Task: estimate the r2SCAN+rVV10 with HSE06 band edges result for the chalcopyrite CuAlTe2(110)/tetragonal CdSnP2(110) heterojunction (remark: not checked against measurements).
Answer: valence band discontinuity ΔEv (positive if higher in CuAlTe2) 0.26 eV and conduction band discontinuity ΔEc (positive if higher in CuAlTe2) 1.17 eV

Task: estimate the r2SCAN+rVV10 with HSE06 band edges result for P63/mmc MoS2(0001) on P42/mnm MnO2(110).
Answer: valence band discontinuity ΔEv (positive if higher in MoS2) 1.11 eV and conduction band discontinuity ΔEc (positive if higher in MoS2) 0.78 eV

Q: What does r2SCAN+rVV10 with HSE06 band edges give for the cubic GaSb(110)/tetragonal HfO2(100) heterojunction, fit 3?
A: The valence band discontinuity ΔEv (positive if higher in GaSb) is 3.93 eV and the conduction band discontinuity ΔEc (positive if higher in GaSb) is -1.76 eV.

Task: estimate the r2SCAN+rVV10 with HSE06 band edges result for the cubic MnS(100)/orthorhombic ScAlN2(010) [wurtzite (10-10)] heterojunction.
Answer: valence band discontinuity ΔEv (positive if higher in MnS) 0.57 eV and conduction band discontinuity ΔEc (positive if higher in MnS) -0.83 eV